Crystal; Space group; Case; observed; Method; Remark; Electron effective mass m* [m0]
ZnN6; No. 5; -3% (001) biaxial strain, out-of-plane dimension fixed; -; optPBE-vdW; doubtful; 1.52
Ac2LiHS3; No. 71; -; -; r2SCAN; -; 0.51
ZrTiS4Br4; C2; -; -; TASK; doubtful; 4.54
KClF; No. 139; -; -; r2SCAN; -; 2.10
AlIrHfMg; No. 216; -; -; PBEsol; -; 1.19
NiFrPS4; No. 140; -; -; r2SCAN+rVV10; -; 1.30
Sr2SF2; No. 164; -; -; r2SCAN; -; 0.56
CdAu2At4; No. 121; -; -; r2SCAN+rVV10; -; 0.07
Pb2TlCs2F7; No. 12; -; -; r2SCAN; -; 1.20
CuTeSeCl; No. 14; -; -; rVV10; -; 0.50
indium oxide; No. 60; -; In2O3 (Ia-3): electron mass 0.3 m_e (crystalline); TPSS; -; 0.14
LaSr2KTe4; No. 10; -; -; r2SCAN+rVV10; -; 0.48
Bi2Sb4Se3Te6; No. 8; sheet, layer count 2; -; rVV10; -; 0.08
monazite-type CaSeO4; P21/c; -; -; r2SCAN; -; 0.58
Mg3P2; R-3c; -; -; r2SCAN; -; 0.62
AgCsBr2; No. 129; -; -; r2SCAN+rVV10; -; 0.30
Y2SSe2; R-3m; -; -; LDA; -; 0.47
TcAg2O2F4; No. 12; -; -; r2SCAN; -; 1.10
ottemannite tin sesquisulfide; -; -; -; r2SCAN, over all directions; -; 0.59
AlZn2AgS4; No. 121; -; -; HSE06; -; 0.22
InCdPSe; No. 160; -; -; vdW-DF; -; 0.05
layered lithium niobite; -; +3% [1-100] uniaxial strain, lateral dimensions fixed; -; PBEsol; -; 1.18
Rb3SmSc2Te6; C2/m; -; -; r2SCAN+rVV10; -; 0.65
Al2Ga3N3O3; Pmm2; -; -; MS0; -; 0.28